Calculated properties

W₃Ta₂C₅ [No. 187], on the lattice of W3Mo2C5 / HSE06 / electronic density of states near the Fermi level (within about 0.2 eV) 0.298 states/eV per atom
MgPt₅ [No. 65] / optB88-vdW / electronic density of states near the Fermi level (within about 0.2 eV) 0.853 states/eV per atom
Au₃TaTe₄ [No. 111] / r²SCAN / electronic density of states near the Fermi level (within about 0.2 eV) 0.085 states/eV per atom
Pd₃S₂ [No. 155] / HSE06 / electronic density of states near the Fermi level (within about 0.2 eV) 0.295 states/eV per atom
Mn₂B [No. 140] / LAK / electronic density of states near the Fermi level (within about 0.2 eV) 0.764 states/eV per atom
RhPd3 [I4/mmm] / HSE06 / electronic density of states near the Fermi level (within about 0.2 eV) 0.533 states/eV per atom / spin polarisation in the vicinity of the Fermi level -70.36 % / maximum spin magnetic moment on a single atom 1.580 μB
BaCd₂AgZn [No. 107] / r²SCAN / electronic density of states near the Fermi level (within about 0.2 eV) 0.630 states/eV per atom
PtBiTe [Pmn21], +2.4% uniaxial strain along [001] / MS2 / electronic density of states near the Fermi level (within about 0.2 eV) 0.539 states/eV per atom
CuZn₃ [No. 139] / optB86b-vdW / electronic density of states near the Fermi level (within about 0.2 eV) 0.275 states/eV per atom / mean magnitude of the group velocity on the Fermi surface 10.57 10⁵ m/s
Sc4TiCd5 [P4/mmm], -1% biaxial strain in the (110) plane / HISS / electronic density of states near the Fermi level (within about 0.2 eV) 0.460 states/eV per atom / spin polarisation in the vicinity of the Fermi level -5.13 % / maximum spin magnetic moment on a single atom 1.232 μB
(100)-oriented Sr₂Cu₂CoO₂S₂ surface [No. 139], 7.6 Å film / r²SCAN / electronic density of states near the Fermi level (within about 0.2 eV) 0.140 states/eV per atom / spin polarisation in the vicinity of the Fermi level -30.21 % / maximum spin magnetic moment on a single atom 2.426 μB
Ba₂Sr₂LiZn [No. 38], on the lattice of Ba2Ca2LiZn / r²SCAN / electronic density of states near the Fermi level (within about 0.2 eV) 1.174 states/eV per atom